Simulation summary

Rh5Sb5V4 in I-4 by r2SCAN → formation energy from the elements -0.46 eV/atom
BiCr2O8W in Cmmm by r2SCAN+U → elastic modulus c44 106 GPa, elastic modulus c55 88.6 GPa, elastic modulus c66 40.5 GPa
La3O2Sn in I4/mmm by r2SCAN → DOS at the Fermi level (SOC included) 0.36 per eV per atom
Al2S3 (aluminium sulfide) in I41md by PET-OMAD-S (machine-learned potential) → cell volume per atom 23.6 Å^3/atom
CoO7P2 in P-1 by r2SCAN+U → elastic modulus c11 84.8 GPa, elastic modulus c12 -0.1 GPa, elastic modulus c13 19.5 GPa, elastic modulus c22 63.7 GPa, elastic modulus c23 9.1 GPa, elastic modulus c33 82.4 GPa
B3O9Sr3V in R-3 by r2SCAN+U → magnitude of e²qQ/h at the B site 2.67 MHz, highest B NQR frequency 1.34 MHz
ZrPt2S3Se3 in P3m1 by HSE06+D3(BJ) → computed band gap 0.29 eV
C10H6CuN4O4 in P21/c by HSE06 → computed band gap 3.66 eV
AgBr3Cd in P21/m by r2SCAN+rVV10 → electron band mass 0.26 m0
amorphous Hf58Zr42 oxynitride with 35% N by r2SCAN with HSE06's shift (remark: a learned potential made the glass) → computed Tauc band gap 3.320 eV, refractive index at a wavelength of 633 nm 2.425
YTaFe4 in F-43m by r2SCAN → DOS at the Fermi level (SOC included) 0.61 per eV per atom, cohesive energy per atom with spin-orbit coupling (SOC) 4.95 eV/atom
Ba2GaO6U in Fm-3m by r2SCAN+U → maximum spin moment within an atomic sphere 0.89 μB
Y8GeP3Te4 in R-3m by r2SCAN+rVV10 → optical absorption per unit volume of a small spherical particle in water between 400 and 700 nm 12 μm²/μm³, optical absorption per unit volume of a small spherical particle in water between 700 and 1350 nm 11 μm²/μm³
L12 AuCu3 by OFR2 → isotropic shear modulus 52.8 GPa, Young's modulus (isotropic average) 143 GPa, isotropic Poisson ratio ν 0.355, elastic stiffness coefficient c11 205 GPa, elastic stiffness coefficient c12 144 GPa, elastic stiffness coefficient c13 144 GPa [measured: C11 = 187 GPa (L1_2, single crystal, 298 K), C12 = 135 GPa (L1_2, single crystal, 298 K); AuCu3 (fcc, Fm-3m): Young's modulus = 114.74 GPa (polycrystal)]
Mg5Pd3ScZn3 in Imm2 by r2SCAN+SOC (remark: doubtful: it includes the strain energy of another functional's geometry) → ΔH_mix relative to Sc2PdZn (Fm-3m) and Mg2PdZn (Fm-3m) 6.004 meV atom⁻¹
CuKS in Pnma, hydrogen interstitial defect by r2SCAN+rVV10 with HSE06 band edges → zero-phonon line for hole capture in charge state -1 1.81 eV, lattice reorganization energy λ (h⁺ capture, initial q = -1) 0.37 eV, avg. phonon energy (h⁺ capture at q = -1) 68 meV, classical hole capture barrier (q = -1) 1.39 eV, PL peak position for radiative hole capture by the -1 charge state 1.43 eV, photoluminescence linewidth at room temperature for recombination of a valence-band hole with the defect in charge state -1 0.40 eV
Cu3Zn in C2/m, neutral missing copper atom (site 3 of 3), 32-atom cell by HSEsol → density of states within about 0.4 eV of the Fermi energy 0.213 states/eV per atom
NpRb2S6Sc2 in C2/m, 237Np Mössbauer spectrum by r2SCAN+rVV10 → chemical isomer shift of neptunium with respect to NpAl2 -5 mm/s
ordered Zr3In0.5Ga0.5 in P4/mmm by r2SCAN → 4s orbital population per Ga atom (occupied states) 1.1, Ga 4s-band center vs. E_F (occupied states) -6.75 eV, 4p orbital population per Ga atom (occupied states) 2.5, Ga 4p-band center vs. E_F (occupied states) -2.33 eV
Pa4VO10 in R-3m by HSE06 → computed band gap 0.00 eV
AgAuN2Zr4 in Amm2 by r2SCAN → intraband plasma frequency 3.08 eV, root-mean-square Fermi velocity 4.48 ×10⁵ m/s, electrical resistivity times electron MFP 24.5 ×10⁻¹⁶ Ω m², lowest plasma frequency ω_p 2.53 eV, largest intraband plasma frequency 3.51 eV, best-axis ρλ 19.3 ×10⁻¹⁶ Ω m²
CuLiSc2Se4 in I-42m by HSE12 → computed band gap 3.02 eV
orthorhombic-I hafnia in Pbca by HSE06+D3 → magnetic moment per atom 0.00 μB/atom
Cu3SrZn2 in P6/mmm by SevenNet-0 (machine-learned potential) → K_0 66 GPa